| Compound | Symmetry | Case | Method | Remark | Result |
|---|---|---|---|---|---|
| Pt3AlSi5 | C2/c | - | r2SCAN | - | elastic constant (C46) -0.1 GPa |
| YF3 | P-3c1 | F vacancy, site 12g at 0.07 0.37 0.92 | HSE06 | further charges may be stable | transition level above valence band (+1/0) 7.97 eV; transition level below conduction band (+1/0) 2.05 eV; transition level above valence band (0/-1) 7.98 eV; transition level below conduction band (0/-1) 2.04 eV |